When Ca15.6B15.2Si10.3O58.9 glass is calculated with r2SCAN+rVV10 (remark: a learned potential made the glass), the average B Born effective charge Z* is 2.13 e, the average Ca Born effective charge Z* is 2.36 e, the average O Born effective charge Z* is -1.71 e and the average Si Born effective charge Z* is 3.11 e.
When SnMo5O8 (tin molybdenum oxide) (space group P2_1/c, #14) is calculated with r2SCAN+U shifted to the HSE06 gap, the calculated absorption onset energy minus bandgap is 0.03 eV, the photon energy hν at the 10 per micron onset of direct absorption is 0.90 eV, the direct optical absorption coefficient α at λ = 589 nm is 15 per μm and the ideal solar conversion efficiency of a 0.5 micron thick PV cell without phonon-assisted absorption is 15.4 %.
When CuSeF (space group C2/m, #12) is calculated with r2SCAN+rVV10, the elastic constant C44 is 16.3 GPa, the elastic constant C55 is 17.9 GPa, the elastic constant C66 is 9.0 GPa, the elastic constant C15 is -9.8 GPa, the elastic constant C25 is 2.0 GPa and the elastic constant C35 is -1.0 GPa.
When mobile electrons in CaSn2O3 (calcium tin oxide) (space group Pnma, #62) is calculated with HSE06 + spin-orbit coupling, the S at carrier concentration 1e+18 cm⁻³ and T = 900 K is -562 uV/K, the S at carrier concentration 1e+19 cm⁻³ and T = 900 K is -365 uV/K, the S at carrier concentration 1e+20 cm⁻³ and T = 900 K is -177 uV/K and the S at carrier concentration 1e+21 cm⁻³ and T = 900 K is -60 uV/K.
When C8H8BrNO2 (space group P2_1, #4) is calculated with HSE06+D3(BJ) (remark: doubtful: it includes the strain energy of another functional's geometry), the E_f is -0.26 eV per atom.
We ran r2SCAN meta-GGA on ThB2O5 (space group C2/c, #15) (evaluated at temperature T = 300 K) and found that its constant-volume volumetric heat capacity ρc_v is 2.05 MJ/(m³ K).
We ran r2SCAN+rVV10 with HSE06 band edges on a nitrogen antisite on the boron site (N_B) in h-BN (remark: further charges may be stable; The perfect crystal gains by a distortion that a defect or a carrier set off in another calculation, so it is probably unstable at 0 K, and these numbers are for the undistorted form) and found that its E(+/2+) - E_VBM is 0.36 eV, its E_CBM - E(+/2+) is 4.51 eV, its E(0/+) - E_VBM is 1.86 eV and its E_CBM - E(0/+) is 3.01 eV.
We ran r2SCAN+U+rVV10 on NiCo3O8 (space group R-3m) and found that its cv at 298 K is 0.544 J g⁻¹ K⁻¹.
When holes in InTeS (space group P2_1/c, #14) is calculated with r2SCAN + spin-orbit coupling (remark: The undoped crystal's own electrons and holes change the coefficient by 10 μV/K or more up to 10¹⁹ per cm³ at 300 K, up to 10²⁰ at 600 K and up to 10²⁰ at 900 K, and the second set's often at heavier doping and lower temperature too. Those values hang on the gap, and on giving electrons and holes the same relaxation time. r2SCAN usually makes a gap too narrow. HSE06 gives these bands a gap of 0.46 eV), the (PF/τ)_max (300 K) is 36 ×10¹⁰ W/(m K² s), the (PF/τ)_max (600 K) is 62 ×10¹⁰ W/(m K² s) and the (PF/τ)_max (900 K) is 72 ×10¹⁰ W/(m K² s).
We ran HSE06 hybrid DFT on interstitial N in amorphous ZrSiO4 (mean over sites) (remark: this method failed its lab check; a learned potential made the glass) and found that its effective correlation energy U for charge state 0 is 0.46 eV, its effective correlation energy U for charge state -1 is 1.05 eV and its effective correlation energy U for charge state -2 is -0.86 eV.
We ran vdW-DF2 on tetragonal InTlSe2 (space group I4/mcm, #140) and found that its bulk modulus is 22 GPa.
We ran r2SCAN meta-GGA on K2MgH4 (potassium magnesium hydride) (space group I4/mmm, #139) and found that its volumetric mass density is 1.63 g cm⁻³, its decomposition energy (negative if stable) is -6 meV per atom and its cohesive energy Ec is 2.17 eV per atom.